Computed values

Calculations on Hf3 O1 Zn1 in Cmcm with r²SCAN, harmonic yield an ω_upper/ω_lower of the lowest phonon gap (r2SCAN, 1 if none) of 1.06, a r2SCAN ZPE of 34.6 meV/atom and a harmonic vibrational entropy at 298 K from r2SCAN of 165.0 J/(mol K).
With r²SCAN, harmonic, we obtain for Al1 O1 Y3 in Pm-3m an ω_upper/ω_lower of the lowest phonon gap (r2SCAN, 1 if none) of 1.5, a r2SCAN ZPE of 37.0 meV/atom and a harmonic vibrational entropy at 298 K from r2SCAN of 153.0 J/(mol K).
Calculations on sodium bismuth sulfide (NaBiS2) in C2/c with r²SCAN, harmonic yield an ω_upper/ω_lower of the lowest phonon gap (r2SCAN, 1 if none) of 1, a r2SCAN ZPE of 27.9 meV/atom and a harmonic vibrational entropy at 298 K from r2SCAN of 148.4 J/(mol K).
With r²SCAN, harmonic, we obtain for Hf2 Si3 in P-4m2 an ω_upper/ω_lower of the lowest phonon gap (r2SCAN, 1 if none) of 1.26, a r2SCAN ZPE of 42.1 meV/atom and a harmonic vibrational entropy at 298 K from r2SCAN of 141.0 J/(mol K).
With r²SCAN, harmonic, we obtain for Cu1 Zn7 in Fm-3m an ω_upper/ω_lower of the lowest phonon gap (r2SCAN, 1 if none) of 1, a r2SCAN ZPE of 24.1 meV/atom and a harmonic vibrational entropy at 298 K from r2SCAN of 308.8 J/(mol K).
Calculations on Rb3Se2S in P-62m with r²SCAN, harmonic yield an ω_upper/ω_lower of the lowest phonon gap (r2SCAN, 1 if none) of 1.65, a r2SCAN ZPE of 18.7 meV/atom and a harmonic vibrational entropy at 298 K from r2SCAN of 289.2 J/(mol K).
With r²SCAN, harmonic, we obtain for ordered Sr0.5Ca0.5O2 in C2 an ω_upper/ω_lower of the lowest phonon gap (r2SCAN, 1 if none) of 1.86, a r2SCAN ZPE of 57.6 meV/atom and a harmonic vibrational entropy at 298 K from r2SCAN of 66.9 J/(mol K).
Calculations on Bi2 Hf2 Na1 Ta4 in I4/mmm with r²SCAN, harmonic yield an ω_upper/ω_lower of the lowest phonon gap (r2SCAN, 1 if none) of 1, a r2SCAN ZPE of 19.5 meV/atom and a harmonic vibrational entropy at 298 K from r2SCAN of 396.0 J/(mol K).
With r²SCAN+rVV10, harmonic, we obtain for Mn1 Sn1 Te4 Tl2 in I-42m an ω_upper/ω_lower of the lowest phonon gap (r2SCAN, 1 if none) of 1.18, a r2SCAN ZPE of 16.2 meV/atom and a harmonic vibrational entropy at 298 K from r2SCAN of 419.2 J/(mol K).
With r²SCAN, harmonic, we obtain for Ge1 La1 O6 Sb1 in P312 an ω_upper/ω_lower of the lowest phonon gap (r2SCAN, 1 if none) of 1.04, a r2SCAN ZPE of 70.6 meV/atom and a harmonic vibrational entropy at 298 K from r2SCAN of 168.3 J/(mol K).
With r²SCAN, harmonic, we obtain for B1 Mg2 Pt6 in Fm-3m an ω_upper/ω_lower of the lowest phonon gap (r2SCAN, 1 if none) of 1.05, a r2SCAN ZPE of 36.2 meV/atom and a harmonic vibrational entropy at 298 K from r2SCAN of 308.7 J/(mol K).
Calculations on Ba1 S4 Sn3 in Pm with r²SCAN+rVV10, harmonic yield an ω_upper/ω_lower of the lowest phonon gap (r2SCAN, 1 if none) of 1.07, a r2SCAN ZPE of 27.4 meV/atom and a harmonic vibrational entropy at 298 K from r2SCAN of 308.8 J/(mol K).